First-principles data

compound, symmetry, theory, remark, energy relative to the C2/m phase [meV per atom]
AgBO2, I-42d, vdW-DF-C09, doubtful: it includes the strain energy of another functional's geometry, -40.18